{"compound": "orthorhombic EuYAgTe3", "space_group": "Cmcm, orthorhombic", "method": "r2SCAN+rVV10", "hole effective mass along a [mₑ]": 17}
{"compound": "trigonal Co2SnGe2", "space_group": "P-3m1, trigonal", "system": "at the lattice parameters of Co2GaGe2", "method": "vdW-DF-C09", "density of states within about 0.2 eV of the Fermi energy [states/eV per atom]": 0.497}
{"compound": "BaSc2Sb2O", "space_group": "P4/mmm", "method": "r2SCAN+rVV10", "modulus of the scandium nuclear quadrupole coupling e²Qq/h [MHz]": 18.9, "frequency of the uppermost Sc NQR line [MHz]": 3.82, "main component Vzz of the EFG tensor at Sb [×10²¹ V/m²]": 6.56, "ηQ(Sb)": 0.00, "modulus of the antimony nuclear quadrupole coupling e²Qq/h [MHz]": 86.2, "frequency of the uppermost Sb NQR line [MHz]": 25.9}
{"compound": "tetragonal Ca2Ag3AlGe4", "space_group": "P-4m2, tetragonal", "method": "r²SCAN", "modulus of the aluminum nuclear quadrupole coupling e²Qq/h [MHz]": 3.58, "frequency of the uppermost Al NQR line [MHz]": 1.08}
{"compound": "monoclinic K2Li3I5", "space_group": "C2/m, monoclinic", "method": "HSE", "a-axis lattice constant [angstrom]": 15.64, "unit cell dimension b [angstrom]": 4.576, "unit-cell parameter c [angstrom]": 11.10, "density ρ [g/cc]": 3.451, "average nearest-neighbor distance ⟨dNN⟩ [angstrom]": 2.949, "angle β between the conventional lattice vectors a and c [deg]": 117.3}
{"compound": "tetragonal Ta6Zn2AlIn3", "space_group": "I4mm, tetragonal", "method": "PET-OMAD-S (machine-learned potential)", "softest optical mode frequency at q = 0 (negative if unstable) [cm-1]": 59.44}
{"compound": "monoclinic C3H4Cl2CuN2S", "space_group": "P21/c, monoclinic", "method": "r2SCAN+rVV10", "ΔEf [eV/atom]": -0.19}
{"compound": "rhombohedral PtSn3S8", "space_group": "R-3m, rhombohedral", "method": "r2SCAN+rVV10 and r2SCAN", "vibrational frequency with the highest IR intensity [cm-1]": 237, "infrared intensity IIR of the strongest IR-active phonon [km/mol]": 2025, "summed IR intensity ΣI_IR [km/mol]": 3442, "highest polar LO phonon frequency [cm-1]": 343}
{"compound": "tetragonal Fe4Al", "space_group": "I4/m, tetragonal", "method": "WC", "density of states within about 0.2 eV of the Fermi energy [states/eV per atom]": 0.959, "degree of spin polarisation around EF [%]": -10.28, "maximum spin magnetic moment on a single atom [μ_B]": 2.072}
{"compound": "C10H12N2O3", "space_group": "P21", "method": "r2SCAN+rVV10", "C 2p electron count per atom (filled states)": 2.7, "band center ε_2p − E_VBM of occupied C states [eV]": -4.49, "H 1s electron count per atom (filled states)": 0.6, "band center ε_1s − E_VBM of occupied H states [eV]": -5.64, "O 2p electron count per atom (filled states)": 4.8, "band center ε_2p − E_VBM of occupied O states [eV]": -3.27}
{"compound": "orthorhombic SbO(AsO4)", "space_group": "P212121, orthorhombic", "system": "native Sb interstitial (Sb(i)), in the growth limit that most favours this defect", "method": "r2SCAN with HSE06 band edges", "remark": "further charges may be stable", "defect formation energy at mid-gap [eV]": 0.92}
{"compound": "B0.301C0.699:H glass (7 at.% H, density 3.063 g/cm³)", "method": "r2SCAN+rVV10", "remark": "a learned potential made the glass; the glass is under strong stress; this method failed its lab check; its conductivities tend to be low", "κAF at 300 K [W m-1 K-1]": 2.05, "thermal diffusivity a (T = 300 K) [mm²/s]": 0.884}
{"compound": "amorphous Si93O7 at 2.329 g/cm³", "method": "r2SCAN+rVV10", "remark": "a learned potential made the glass", "specific heat capacity in the harmonic approximation at 500 K [kJ/(kg K)]": 0.834, "specific heat capacity in the harmonic approximation at 600 K [kJ/(kg K)]": 0.857}
{"compound": "monoclinic Pr2AlGe6", "space_group": "C2/m, monoclinic", "method": "r²SCAN", "⟨q_Bader⟩(Pr) [e]": 1.45, "⟨q_Bader⟩(Al) [e]": 1.61, "⟨q_Bader⟩(Ge) [e]": -0.75}
{"compound": "orthorhombic Sr(OH)2·H2O", "space_group": "Pmc21, orthorhombic", "method": "derived from the RPA on the volume (on r2SCAN's orbitals)", "ρ_RPA [g/cc]": 3.092}
{"compound": "monoclinic CoSn2", "space_group": "C2/m, monoclinic", "method": "r²SCAN", "stiffness matrix element C11 [GPa]": 91.3, "stiffness matrix element C12 [GPa]": 29.4, "stiffness matrix element C13 [GPa]": 31.3, "stiffness matrix element C22 [GPa]": 100, "stiffness matrix element C23 [GPa]": 36.4, "stiffness matrix element C33 [GPa]": 197}
{"compound": "CoTi2O2(PO4)2", "space_group": "P21/c", "system": "(10-1) surface, ending in O over O, O, half a plane of P, O, O and Ti", "method": "r2SCAN+U", "calculated surface band gap [eV]": 2.33}
{"compound": "tetragonal AuZr2O2", "space_group": "I4/mmm, tetragonal", "method": "r²SCAN", "absorption cross section per unit volume of a small sphere in water from 400 to 700 nm [μm²/μm³]": 30, "absorption cross section per unit volume of a small sphere in water from 700 to 1350 nm [μm²/μm³]": 7.5}
{"compound": "Sc5GeSe5", "space_group": "C2/m", "method": "GGA-PBEsol", "resistivity ρ at 300 K [μΩ·cm]": 26.8}
{"compound": "triclinic Ba(NH3)2Se2", "space_group": "P-1, triclinic", "method": "r2SCAN+rVV10 shifted to the HSE06 gap", "calculated excess of the optical onset over the energy gap [eV]": 0.36, "optical absorption edge at 10 μm⁻¹ (direct transitions only) [eV]": 4.99, "direct absorption coefficient at 589 nm [per μm]": 0.00, "η_max of an ideal 0.5 μm thick solar cell (direct transitions only) [%]": 5.6}
{"compound": "tetragonal V2Ru(103) surface", "space_group": "I4/mmm, tetragonal", "system": "terminated by V2Ru over V2Ru", "method": "r²SCAN", "mean tensile surface stress (τ11 + τ22)/2 [N/m]": 3.1}
{"compound": "monoclinic Rb3Bi2ScSe6", "space_group": "C2/m, monoclinic", "method": "r2SCAN+rVV10", "main component Vzz of the EFG tensor at Bi [×10²¹ V/m²]": -2.11, "ηQ(Bi)": 0.06, "modulus of the bismuth nuclear quadrupole coupling e²Qq/h [MHz]": 21.6, "frequency of the uppermost Bi NQR line [MHz]": 3.59, "main component Vzz of the EFG tensor at Sc [×10²¹ V/m²]": 0.59, "ηQ(Sc)": 0.36}
{"compound": "monoclinic KEu(NH2)4", "space_group": "C2/c, monoclinic", "method": "r²SCAN", "site-resolved magnetic moment (Eu) [μ_B]": 6.10}
{"compound": "cubic TiTaCr4", "space_group": "F-43m, cubic", "method": "r²SCAN", "volume [Å³ per atom]": 13.4}